Simulation summary

AsIn5N4 [R3m, rhombohedral] by r2SCAN => unit-cell volume (hexagonal axes, 30 atoms) 532.5 Å³, volume per atom 17.75 Å³
CoEu2Ga7 [Amm2, orthorhombic] by PBE => unit-cell volume (Z = 2) 394.4 Å³, volume per atom 19.72 Å³
Mo3S2Se2Te2 [Cm, monoclinic] by vdW-DF2 => unit-cell volume (18 atoms) 434.8 Å³, volume per atom 24.16 Å³
CdCl2 [Pnnm, orthorhombic] by PET-MAD-S 1.6 (machine-learned potential) => unit-cell volume 149.7 Å³, number of atoms in the cell 6